Crystal  Space group  Functional  Remark  Result
NaBaBi  P-62m  r2SCAN + spin-orbit coupling  The undoped crystal's own electrons and holes change the coefficient by 10 μV/K or more up to 10¹⁸ per cm³ at 600 K and up to 10¹⁹ at 900 K, and the second set's often at heavier doping and lower temperature too. Those values, of which some even have their sign reversed, hang on the gap, and on giving electrons and holes the same relaxation time. r2SCAN usually makes a gap too narrow. HSE06 gives these bands a gap of 0.47 eV  a-axis Seebeck coefficient αa (undoped, T = 300 K) -765 μV/K; a-axis Seebeck coefficient αa (undoped, T = 600 K) -411 μV/K; a-axis Seebeck coefficient αa (undoped, T = 900 K) -294 μV/K; c-axis Seebeck coefficient αc (undoped, T = 300 K) 183 μV/K; c-axis Seebeck coefficient αc (undoped, T = 600 K) -50 μV/K; c-axis Seebeck coefficient αc (undoped, T = 900 K) -123 μV/K
LuBiO2  R-3m  r2SCAN + spin-orbit coupling  The undoped crystal's own electrons and holes change the coefficient by 10 μV/K or more up to 10²¹ per cm³ at 300 K, up to 10²¹ at 600 K and up to 10²¹ at 900 K, and the second set's often at heavier doping and lower temperature too. Those values, of which some even have their sign reversed, hang on the overlap, and on giving electrons and holes the same relaxation time. r2SCAN can close a real gap. HSE06 gives these bands no gap  a-axis Seebeck coefficient αa (undoped, T = 300 K) -3 μV/K; a-axis Seebeck coefficient αa (undoped, T = 600 K) -1 μV/K; a-axis Seebeck coefficient αa (undoped, T = 900 K) -2 μV/K; c-axis Seebeck coefficient αc (undoped, T = 300 K) -104 μV/K; c-axis Seebeck coefficient αc (undoped, T = 600 K) -149 μV/K; c-axis Seebeck coefficient αc (undoped, T = 900 K) -172 μV/K
BaSe2  C2/c  r2SCAN + spin-orbit coupling  The undoped crystal's own electrons and holes change the coefficient by 10 μV/K or more up to 10¹⁹ per cm³ at 900 K, and the second set's often at heavier doping and lower temperature too. Those values, of which some even have their sign reversed, hang on the gap, and on giving electrons and holes the same relaxation time. r2SCAN usually makes a gap too narrow. HSE06 gives these bands a gap of 1.58 eV  thermoelectric power of the undoped crystal along its lowest-resistivity direction at 600 K -790 μV/K; thermoelectric power of the undoped crystal along its lowest-resistivity direction at 900 K -585 μV/K; thermopower S at 600 K (undoped, direction of second-highest electrical conductivity) -636 μV/K; thermopower S at 900 K (undoped, direction of second-highest electrical conductivity) -462 μV/K
CaBe2As2  P-3m1  HSE06 + spin-orbit coupling  -  a-axis Seebeck coefficient αa (undoped, T = 900 K) -129 μV/K; c-axis Seebeck coefficient αc (undoped, T = 600 K) 810 μV/K; c-axis Seebeck coefficient αc (undoped, T = 900 K) 575 μV/K
CuCdAlTe3  Cm  HSE06 + spin-orbit coupling  -  S_undoped(900 K) -317 μV/K
CuGa3As2Te2  P-4m2  HSE06 + spin-orbit coupling  -  a-axis Seebeck coefficient αa (undoped, T = 600 K) -358 μV/K; a-axis Seebeck coefficient αa (undoped, T = 900 K) -264 μV/K; c-axis Seebeck coefficient αc (undoped, T = 600 K) -497 μV/K; c-axis Seebeck coefficient αc (undoped, T = 900 K) -391 μV/K
CaYCuS3  Cmcm  r2SCAN + spin-orbit coupling  -  S_undoped(900 K) -378 μV/K
ZrPdGe  Pnma  HSE06 + spin-orbit coupling  -  a-axis Seebeck coefficient αa (undoped, T = 300 K) 20 μV/K; a-axis Seebeck coefficient αa (undoped, T = 600 K) 32 μV/K; a-axis Seebeck coefficient αa (undoped, T = 900 K) 32 μV/K; undoped thermopower at 300 K with ∇T along b -29 μV/K; undoped thermopower at 600 K with ∇T along b -38 μV/K; undoped thermopower at 900 K with ∇T along b -35 μV/K